- trigonal Mn2FeC6N6 (10-10) in No. 162, 2 N termination above Mn, from the bulk band edges: r2SCAN meta-GGA E_vac − E_VBM 6.04 eV